Simulation summary

r²SCAN gives Ir$_5$Rh$_4$ (I4/mmm, No. 139) an ε″ (interband, 3 eV) of 16 and an ε″ (interband, 5 eV) of 4.1.

HSE gives Nb on Al's site in amorphous LaAlO3 (mean over sites) (remark: this method failed its lab check; a learned potential made the glass) an ε(2+/+) − E$_v$ of 3.49 eV, an E$_c$ − ε(2+/+) of 1.78 eV, an ε(+/0) − E$_v$ of 4.13 eV, an E$_c$ − ε(+/0) of 1.14 eV, an ε(0/-) − E$_v$ of 4.65 eV and an E$_c$ − ε(0/-) of 0.62 eV.

r²SCAN gives Pt3InSb2 (Cmcm) an absorption cross section per unit volume of a small sphere in water from 400 to 700 nm of 19 μm²/μm³ and an absorption cross section per unit volume of a small sphere in water from 700 to 1350 nm of 5.3 μm²/μm³.

optPBE-vdW gives AlCuRhPt (P4$_2$/mmc, No. 131) a DOS near E$_F$ (about ±0.2 eV) of 0.508 states/eV per atom.

HSE12 gives zinc substituting for gold ($\mathrm{Zn_{Au}}$) (next to 6 Bi and 2 Cu) in Bi$_3$Sn$_3$Cu$_4$Au$_2$ (P3m1, No. 156) (1 in 6) a DOS near E$_F$ (about ±0.4 eV) of 0.347 states/eV per atom.

r²SCAN gives Rb3CdSn4 (Pmmn) a worst-axis ρ$_{0λ}$ of 279 ×10⁻¹⁶ Ω m².

r²SCAN predicts that AlBaSiH (P3m1, No. 156) has an electronic contribution to the dielectric constant of 12.0, an ionic contribution to the dielectric constant of 5.57, a real part of the refractive index of 3.47, a double refraction of 0.358, a normal-incidence reflectance below the band gap of 0.305 and a clamped-ion polarisability of 15.9 Å³ per formula unit.

r2SCAN+U+rVV10 shifted to the HSE06 gap predicts that Tl3Fe2Cl9 (P-3m1) has a refractive index n (λ → ∞) of 2.15, an electronic contribution to the dielectric constant of 4.64, a real part of the complex refractive index at 589 nm of 2.30, an optical anisotropy Δn in the long-wavelength limit of 0.016, a birefringence Δn at 589 nm of 0.029 and an Abbe no. of 8.2.

r2SCAN+U gives NpNaGeO$_5$ (C2/c, No. 15) a Ge 4p electron count per atom (filled states) of 0.9, a barycentre of the filled part of the Ge 4p band referenced to the valence band edge E$_v$ of -4.43 eV, an O 2p electron count per atom (filled states) of 4.8 and a barycentre of the filled part of the O 2p band referenced to the valence band edge E$_v$ of -2.79 eV.

r²SCAN gives Ag5ZnAl6 (Cmmm) an enthalpy of formation of 0.0 eV atom⁻¹.

r2SCAN shifted to the HSE06 gap predicts that Ni$_2$WC$_8$N$_8$ (I4/mcm, No. 140) has a refractive index n (λ → ∞) of 1.77, an electronic contribution to the dielectric constant of 3.14, a real part of the complex refractive index at 589 nm of 1.84, an optical anisotropy Δn in the long-wavelength limit of 0.019, a birefringence Δn at 589 nm of 0.015 and a lowest photon energy with direct absorption coefficient α$_{dir}$ ≥ 1 μm⁻¹ of 2.73 eV.

r²SCAN gives ZnPd$_9$Nb$_2$ (P4/mmm, No. 123) a worst-axis ρ$_{0λ}$ of 77.4 ×10⁻¹⁶ Ω m².

r2SCAN+rVV10 gives Sc$_3$MgCa$_3$Te$_8$ (R-3m, No. 166) a B$_0$ of 47 GPa.

r²SCAN gives La$_2$SrGeN$_4$ (Cmcm, No. 63) an electric field gradient V$_{zz}$ at Sr of -2.06 ×10²¹ V/m², an asymmetry parameter η of the Sr EFG tensor of 0.75, an absolute value of the nuclear quadrupole coupling constant of strontium of 15.2 MHz, a highest nuclear quadrupole resonance frequency of strontium of 2.41 MHz, an electric field gradient V$_{zz}$ at La of -2.79 ×10²¹ V/m² and an asymmetry parameter η of the La EFG tensor of 0.44.

r²SCAN gives the (100) A15 RhNb$_3$ surface (outermost layer half a plane of Nb, subsurface Nb$_2$Rh) a mean in-plane tensile surface stress of 2.8 N/m.

r²SCAN gives GeHfO3 (R3m) a Debye temperature (elastic) of 369.5 K.